DFT results

compound	symmetry	method	result
AgTi2	I4/mmm	AM05	unit cell volume (6 atoms) 99.97 Å³
In4AlGaN6	Cm	r2SCAN+D3(BJ)-ATM	unit cell volume 330.5 Å³; number of atoms in the cell 24